Computed values

CdHgSTe (P3m1)
functional: Stillinger-Weber (force field)
volume of the conventional unit cell: 116.0 Å³
number of atoms in the cell: 4
volume per atom: 28.99 Å³

MnErO₃ (R3)
functional: r2SCAN+U
cell volume V (hexagonal axes): 345.0 Å³
number of formula units Z: 6

NbS₂ (R3m)
functional: rev-vdW-DF2
volume of the unit cell (hexagonal axes): 340.0 Å³
number of atoms in the cell: 18

Ir₂Y₂Ge₃As (Immm)
functional: r2SCAN
unit-cell volume (32 atoms): 606.7 Å³

PbMn4SeTe4 (R3m)
functional: MACE-MPA-0 (machine-learned potential)
unit cell volume (hexagonal axes, Z = 3): 1011 Å³

Ag₄Mg₃ (R-3)
functional: r2SCAN
unit-cell volume (hexagonal axes, 42 atoms): 749.7 Å³

Cr₂Sr₂O₇ (C2/m)
functional: r2SCAN+U
unit cell volume: 357.3 Å³
number of formula units Z: 2

Mn₃Ni₂Mg₃O₈ (R-3m)
functional: r2SCAN+U
cell volume (hexagonal axes): 474.2 Å³
number of formula units Z: 3

In₆P₃AsSb₂ (Pm)
functional: SevenNet-0 (machine-learned potential)
unit cell volume: 361.2 Å³
number of formula units Z: 1
volume per atom: 30.10 Å³

PbLi₂O₂ (Pm)
functional: r2SCAN
volume of the conventional unit cell: 278.2 Å³
number of atoms in the cell: 20

In₅Pd₆Mg (Cmmm)
functional: r2SCAN
cell volume (24 atoms): 412.1 Å³
volume per atom: 17.17 Å³

TiGe₂ (P6/mmm)
functional: r2SCAN
volume of the unit cell: 49.06 Å³
number of atoms in the cell: 3

BaAuNaSe₂ (P2/c)
functional: r2SCAN
unit cell volume: 300.4 Å³
number of formula units Z: 2

Ge₂STe (Pm)
functional: PBE
unit cell volume: 106.2 Å³
number of atoms in the cell: 4

PbO (Fm-3m)
functional: LDA
volume of the unit cell: 136.7 Å³
number of formula units Z: 4

2H-AuAlO2 (P63/mmc)
functional: r2SCAN
volume of the conventional unit cell: 89.04 Å³
number of atoms in the cell: 8

NbYO₄ (P2/c)
functional: PBE
cell volume V: 149.8 Å³
number of atoms in the cell: 12
volume per atom: 12.48 Å³

NiPt₂Hf (I4/mmm)
functional: GAM
unit cell volume: 124.5 Å³
number of formula units Z: 2
volume per atom: 15.56 Å³

TiCr₂Se₄ (C2/m)
functional: r2SCAN
cell volume V (14 atoms): 284.5 Å³
volume per atom: 20.32 Å³

VHfS₄ (P2/m)
functional: PBE+D3(BJ)
volume of the conventional unit cell (Z = 1): 112.6 Å³

W₂NbTaC₂ (Pm)
functional: SevenNet-0 (machine-learned potential)
cell volume: 80.41 Å³
number of formula units Z: 1

B₁₂SiC (R3m)
functional: BEEF-vdW
cell volume (hexagonal axes): 338.2 Å³
number of formula units Z: 3
volume per atom: 8.052 Å³

FeRuPr₂Si₂ (P-4m2)
functional: PET-OMat-S (machine-learned potential)
cell volume V (Z = 1): 121.8 Å³

TiZrBa₂O₆ (Fm-3m)
functional: TM
unit cell volume: 551.3 Å³
number of atoms in the cell: 40

Ca₅Si₂N₆ (C2/c)
functional: r2SCAN+rVV10
conventional cell volume (52 atoms): 731.1 Å³

Pd2AgZn (Fm-3m)
functional: r2SCAN
cell volume (16 atoms): 240.9 Å³

TlO₄Cl (F-43m)
functional: LDA
conventional cell volume: 397.3 Å³
number of atoms in the cell: 24

Ta2NbC3 (Immm)
functional: PBE
volume of the conventional unit cell (12 atoms): 135.6 Å³

AgLuTe₂ (P-42₁m)
functional: r2SCAN
unit cell volume: 229.6 Å³
number of atoms in the cell: 8
volume per atom: 28.70 Å³

NaRb4NBr2 (R-3m)
functional: r2SCAN
conventional cell volume (hexagonal axes): 831.5 Å³
number of atoms in the cell: 24

K2NaAlF6 (Fm-3m)
functional: r2SCAN0
volume of the unit cell (Z = 4): 519.2 Å³

Cr₁₂Nd₂AsP₆ (Pm)
functional: PBE
unit-cell volume: 295.7 Å³
number of formula units Z: 1
volume per atom: 14.08 Å³